First-principles data

orthorhombic Li<sub>3</sub>MgFe<sub>4</sub>As<sub>4</sub> in Pmm2, orthorhombic | r2SCAN | density ρ: 4.97 g/cm3 | E<sub>compound</sub> − E<sub>competing</sub> phases: 15 meV atom⁻¹ | atomization energy per atom: 3.52 eV per atom